We ran DFT-PBEsol on chalcopyrite GaAlAs2 and found that its unit-cell volume (16 atoms) is 365.1 Å³ and its volume per atom is 22.82 Å³.